Computed values

Q: What does r²SCAN give for Zr2NbAg [P4/mmm, #123]?
A: The unit-cell volume (4 atoms) is 81.16 Å³.

Q: What does MACE-MPA-0+D3(BJ) (machine-learned potential) give for Li2ThBr6 [P-31m]?
A: The unit-cell volume (Z = 1) is 263.1 Å³.